Computed values

Ir$_3$Co in No. 221 by PET-OMat-S (machine-learned potential) -> unit cell volume 54.60 Å³, number of formula units Z 1
Li$_3$Mg$_2$Hg$_2$ in No. 166 by DFT (r2SCAN) -> unit cell volume (hexagonal axes, 21 atoms) 402.8 Å³, volume per atom 19.18 Å³
Cd3STeSe in Cm by TM -> unit cell volume (24 atoms) 700.1 Å³
WSnS4 in Pmmn by DFT-LDA (remark: doubtful: it relaxed to a cell whose proportions differ from the given one's by over 8%) -> unit cell volume 234.9 Å³, number of atoms in the cell 12, volume per atom 19.57 Å³
Ti$_2$CuH$_2$ in No. 139 by DFT (r2SCAN) -> unit cell volume (10 atoms) 100.0 Å³
RbHg2InSe4 in I222 by PET-MAD-S 1.6+D3(BJ) (machine-learned potential) -> unit cell volume 502.5 Å³, number of atoms in the cell 16
MgTi3Zn4 in Pmmm by DFT (r2SCAN) -> unit cell volume 125.2 Å³, number of formula units Z 1
C$_5$H$_3$I$_2$N in No. 42 by HSE06+D3 -> unit cell volume 752.4 Å³, number of atoms in the cell 44
Hg3Al2Se6 in R3 by MACE-MPA-0 (machine-learned potential) -> unit cell volume (hexagonal axes, Z = 3) 955.7 Å³
ZnAl2S4 in R-3m by DFT (r2SCAN) -> unit cell volume (hexagonal axes, Z = 3) 432.4 Å³, volume per atom 20.59 Å³
BiTa$_2$Se$_4$ in No. 166 by r2SCAN+D4 -> unit cell volume (hexagonal axes) 485.5 Å³, number of formula units Z 3, volume per atom 23.12 Å³
Ga$_2$GeTe in No. 122 by r2SCAN+rVV10 -> unit cell volume (16 atoms) 419.2 Å³
Li$_5$ThP$_3$ in No. 63 by DFT (r2SCAN) -> unit cell volume 597.6 Å³, number of atoms in the cell 36
MgGaP$_{12}$ON$_{21}$ in No. 11 by r2SCAN+rVV10 -> unit cell volume (72 atoms) 728.6 Å³
Fe$_3$Ni$_2$ in No. 123 by PET-OMat-S (machine-learned potential) -> unit cell volume 113.2 Å³, number of formula units Z 2, volume per atom 11.32 Å³
PbSnSe2 in R-3m by DFT (PBE) -> unit cell volume (hexagonal axes) 345.4 Å³, number of atoms in the cell 12, volume per atom 28.79 Å³
Al$_3$W$_2$Mo in No. 10 by EAM (force field) -> unit cell volume (Z = 1) 101.8 Å³
Mn$_2$RhB$_2$ in No. 65 by DFT (r2SCAN) -> unit cell volume 100.1 Å³, number of formula units Z 2, volume per atom 10.01 Å³
BaPdTe in F-43m by PET-OMat-S (machine-learned potential) -> unit cell volume (12 atoms) 373.0 Å³
La3Mn2Sb3O14 in R-3m by hybrid DFT (HSE06) -> unit cell volume (hexagonal axes) 877.1 Å³, number of formula units Z 3, volume per atom 13.29 Å³
Fe$_4$Co$_4$SiGe$_3$ in No. 9 by PET-OMat-S (machine-learned potential) -> unit cell volume 559.9 Å³, number of formula units Z 4
MgSO in No. 146 by MACE-MPA-0 (machine-learned potential) -> unit cell volume (hexagonal axes) 501.9 Å³, number of atoms in the cell 36
In$_2$Ga$_3$BAs$_6$ in No. 25 by DFT (PBEsol) -> unit cell volume (12 atoms) 272.2 Å³
Rb$_3$Cu$_2$Br$_2$Cl$_5$ in No. 139 by r2SCAN+rVV10 -> unit cell volume (24 atoms) 618.0 Å³